Lu5Si3 (space group P6_3/mcm) was studied in rVV10, where its volume of the unit cell equals 361.0 Å³, its number of formula units Z equals 2 and its volume per atom equals 22.56 Å³.
Within MACE-MPA-0+D3(BJ) (machine-learned potential), Janus SnSSe (space group P3m1) is found to have a volume of the unit cell of 71.98 Å³ and a number of atoms in the cell of 3.